[r2SCAN+rVV10] Pb3S2Se3Zn2 (No. 160), at the lattice parameters of Pb3Sn2S2Se3: theoretical minimum vertical band gap = 0.792 eV
[GW (G₀W₀@r2SCAN)] Ba2HfOS3 (No. 71), biaxial ε_∥ = +0.5%, (001) plane: theoretical minimum vertical band gap = 3.110 eV
[HSE06+D3(BJ)] In3GaSe3S (R3m), at 3 GPa: theoretical minimum vertical band gap = 1.367 eV
[N12-SX] AsSbSr2Zn (No. 36): theoretical minimum vertical band gap = 1.387 eV